Calculated properties

According to DFT (r2SCAN), EuCo₂Ga₃ [Cmcm] has an avg. Bader charge (Eu) of 1.26 e, an avg. Bader charge (Co) of -0.32 e and an avg. Bader charge (Ga) of -0.21 e.
At the DFT (r2SCAN) level, Pd₅Te [Cmmm] shows an avg. Bader charge (Pd) of -0.08 e and an avg. Bader charge (Te) of 0.42 e.
According to r2SCAN+U, NaFePO₄ [Pnma] has an avg. Bader charge (Na) of 0.89 e, an avg. Bader charge (Fe) of 1.53 e, an avg. Bader charge (P) of 3.87 e and an avg. Bader charge (O) of -1.57 e.
According to DFT (r2SCAN), Gd₃O₄Cl [Cmcm] has an avg. Bader charge (Gd) of 2.12 e, an avg. Bader charge (O) of -1.38 e and an avg. Bader charge (Cl) of -0.84 e.